DFT results

(100) Ga2Pd7Sc surface (space group I4/mmm), thickness t = 4.0 Å by HISS => computed energy band gap 0.00 eV
Ag3PO4 (space group Pmn21) by hybrid DFT (HSE06) => computed energy band gap 1.88 eV
CuNaO2Rb4Se (space group P4/mmm) by hybrid DFT (HSE06) => computed energy band gap 2.28 eV
Na3CaIn3Cl8 (space group R-3m) by hybrid DFT (HSE06) => computed energy band gap 3.10 eV
Mo2SSe5W (space group Cm) by DD-r2SCANH => computed energy band gap 1.42 eV
Ga3In2Na5O10 (space group I-4) by hybrid DFT (HSE06) => computed energy band gap 3.71 eV
FeInY (space group C2/m) by hybrid DFT (HSE06) (remark: doubtful: it relaxed to a cell whose proportions differ from the given one's by over 8%) => computed energy band gap 0.00 eV
YHfSb, (100) film, about 8 Å thick (on the ordered crystal's own axes), with Sc for the outermost Y by hybrid DFT (HSE06) => computed energy band gap 0.00 eV
B5BaKO9 (space group P2_1/c) by LAK => computed energy band gap 5.30 eV
PS2Se2Tl (space group C2) by DFT-LDA => computed energy band gap 0.80 eV
SrCuTeO6 (space group P-31c), +1.6% biaxial strain in the (0001) plane by DFT (r2SCAN) => computed energy band gap 0.00 eV
open-framework Si (Si24) (space group Cmcm), +3.38% shear, axes [010] and [001] by DFT (PBEsol) => computed energy band gap 0.37 eV [measured: unstrained Si (orthorhombic o-Si24 (CAS zeolite type), Cmcm): band gap 1.3 eV (quasidirect, approximate)]